Al1 Ba1 P3 Zn2 (P4_2/mmc, No. 131) by LAK -> magnetic moment 0.00 μB/formula unit
Co12 Cu3 Pd1 (P-6m2, No. 187) by r2SCAN meta-GGA (remark: another spin order may be lower) -> net moment 22.04 μB/formula unit
LaNi4Ga (P-6m2) by r2SCAN meta-GGA -> total magnetic moment 0.00 μB per formula unit
Co1 F4 Li2 (C2/m, No. 12) by PBE+U -> total magnetic moment 0.00 μB per formula unit